Calculations on Ag<sub>3</sub>Au<sub>2</sub>Ge (silver gold germanide) (space group Imma) with DFT (r2SCAN) yield a volume of the conventional unit cell (Z = 4) of 429.6 Å³.
With r²SCAN+rVV10, we obtain for AcBN2 (space group R-3c) a conventional cell volume (hexagonal axes, 72 atoms) of 1016 Å³.
Calculations on Sr<sub>3</sub>Cu<sub>2</sub>O<sub>4</sub> (strontium copper oxide) (space group Amm2) with DFT (r2SCAN) yield a unit cell volume of 326.0 Å³ and a number of formula units Z of 2.
With PET-OMat-S (machine-learned potential), we obtain for zircon-type VErO<sub>4</sub> a conventional cell volume (24 atoms) of 323.1 Å³.
With r²SCAN+rVV10, we obtain for RbPrCdSe<sub>3</sub> (rubidium praseodymium cadmium selenide) (space group Cmcm) a volume of the unit cell of 746.4 Å³ and a number of atoms in the cell of 24.
With SevenNet-l3i5 (machine-learned potential), we obtain for KLuSn<sub>2</sub>O<sub>6</sub> (potassium lutetium tin oxide) (space group Amm2) a volume of the unit cell of 274.1 Å³ and a number of atoms in the cell of 20.
Calculations on PdAu6 (space group P4/mmm) with DFT-PBEsol yield a cell volume (Z = 1) of 125.3 Å³.
Calculations on CdZn3SeTe3 (space group Pmm2) with DFT-PBEsol yield a conventional cell volume of 223.3 Å³ and a number of formula units Z of 1.